Simulation summary

Q: What does LAK give for tetragonal AuCu2Al in P4/mmm, No. 123 (fixed PdCu2Al cell)?
A: The D(E) averaged from about 0.2 eV below to about 0.2 eV above EF is 0.273 states/eV per atom and the average vF is 11.02 10⁵ m/s.

Task: estimate the HSE06 hybrid DFT result for orthorhombic Ga3AlNSb3 in Pmm2, No. 25.
Answer: D(E) averaged from about 0.2 eV below to about 0.2 eV above EF 0.056 states/eV per atom

Q: What does DFT (PBEsol) give for cubic Y3PbC in Pm-3m, No. 221?
A: The D(E) averaged from about 0.2 eV below to about 0.2 eV above EF is 0.447 states/eV per atom, the G_VRH is 63.87 GPa, the polycrystalline Young's modulus (Hill) is 153.1 GPa, the elastic stiffness coefficient c11 is 185.2 GPa, the elastic stiffness coefficient c12 is 34.48 GPa and the elastic stiffness coefficient c44 is 57.16 GPa.

Task: estimate the HSE06 hybrid DFT result for orthorhombic Nb4Cu in Fmmm, No. 69.
Answer: D(E) averaged from about 0.2 eV below to about 0.2 eV above EF 0.724 states/eV per atom

Task: estimate the r2SCAN meta-GGA result for HfNbTi2C4 in P2/m.
Answer: D(E) averaged from about 0.2 eV below to about 0.2 eV above EF 0.221 states/eV per atom

Q: What does vdW-DF give for orthorhombic AuSb in Cmcm, No. 63 (remark: doubtful: it relaxed to a cell whose proportions differ from the given one's by over 8%)?
A: The D(E) averaged from about 0.2 eV below to about 0.2 eV above EF is 0.523 states/eV per atom and the average vF is 7.020 10⁵ m/s.

Task: estimate the optPBE-vdW result for monoclinic Ni3AuSn3 in Cm, No. 8.
Answer: D(E) averaged from about 0.2 eV below to about 0.2 eV above EF 0.480 states/eV per atom

Task: estimate the DFT-LDA result for orthorhombic Zr2AuZn in Cmmm, No. 65.
Answer: D(E) averaged from about 0.2 eV below to about 0.2 eV above EF 0.900 states/eV per atom and average vF 4.557 10⁵ m/s

Task: estimate the rMS-RPBEl result for cubic NaAu3GeTe4 in P-43m, No. 215 (remark: doubtful).
Answer: D(E) averaged from about 0.2 eV below to about 0.2 eV above EF 1.027 states/eV per atom

Q: What does HSE06 hybrid DFT give for monoclinic Y3Co2Sn3 in C2/m, No. 12?
A: The D(E) averaged from about 0.2 eV below to about 0.2 eV above EF is 0.412 states/eV per atom.

Task: estimate the LDA (VWN) result for tetragonal NiCuSn in I4/mmm, No. 139.
Answer: D(E) averaged from about 0.2 eV below to about 0.2 eV above EF 0.415 states/eV per atom

Task: estimate the WC result for BaCa in P63/mmc.
Answer: D(E) averaged from about 0.2 eV below to about 0.2 eV above EF 1.225 states/eV per atom and average vF 2.523 10⁵ m/s

Q: What does r2SCAN meta-GGA give for SrHfAu2 in P4/mmm?
A: The D(E) averaged from about 0.2 eV below to about 0.2 eV above EF is 0.658 states/eV per atom.

Q: What does DFT (PBEsol) give for rhombohedral MnFe3 in R-3m, No. 166 (+1.2% uniaxial deformation along [0001])?
A: The D(E) averaged from about 0.2 eV below to about 0.2 eV above EF is 1.217 states/eV per atom, the average vF is 2.682 10⁵ m/s, the spin polarization around the Fermi energy is 50.91 %, the max. atomic spin moment ms is 1.998 Bohr magnetons, the energy relative to the unstrained structure is 1.653 meV atom⁻¹ and the uniaxial tensile stress (negative in compression) is 3.788 GPa.

Task: estimate the optB88-vdW result for tetragonal Al2ScPd3 in P4/mmm, No. 123.
Answer: D(E) averaged from about 0.2 eV below to about 0.2 eV above EF 0.470 states/eV per atom

Q: What does HSEsol give for B2 CoFe?
A: The D(E) averaged from about 0.2 eV below to about 0.2 eV above EF is 0.158 states/eV per atom, the spin polarization around the Fermi energy is 47.54 % and the max. atomic spin moment ms is 3.273 Bohr magnetons.
In experiments on CoFe (Pm-3m), the ordered moment is 2.8 μB (for Fe, ordered alloy, approximate, neutron diffraction and magnetization).